First-principles data

Calculations on Ni$_{2}$PtIr$_{3}$ (P3m1) with DFT-PBEsol yield a cell volume (Z = 1) of 79.65 Å³.
Calculations on Al$_{3}$Sc$_{4}$N$_{7}$ (Cm) with PET-OMat-S (machine-learned potential) yield a volume of the conventional unit cell of 289.5 Å³ and a number of formula units Z of 2.
Calculations on CoZn4 (I4/mmm) with DFT-r2SCAN yield a unit cell volume of 132.1 Å³ and a number of formula units Z of 2.
Calculations on Bi$_{2}$SnGa$_{9}$ (P4/mmm) with PET-OMat-S (machine-learned potential) (remark: doubtful: it relaxed to a cell whose proportions differ from the given one's by over 8%) yield a volume of the conventional unit cell of 275.7 Å³, a number of atoms in the cell of 12 and a volume per atom of 22.97 Å³.